DFT results

[r2SCAN+rVV10] WMoSe2S2 [P-3m1, trigonal]: incompressibility = 55 GPa
[r2SCAN meta-GGA] YZr2 [Cmcm]: incompressibility = 69 GPa
[Stillinger-Weber (force field)] CdZn4S5 [Imm2]: incompressibility = 76 GPa
[r2SCAN meta-GGA] YNiGaAl3 [Cmcm]: incompressibility = 97 GPa
[r2SCAN meta-GGA] Nb5Se4 [I4/m, tetragonal]: incompressibility = 122 GPa
[r2SCAN+U+rVV10] PbMn4O9 [C2/m, monoclinic]: incompressibility = 63 GPa
[DFT (PBEsol)] BeZnS2 [P-4m2, tetragonal]: incompressibility = 88 GPa
[r2SCAN+U] CaLaCrVO6 [Pc, monoclinic]: incompressibility = 190 GPa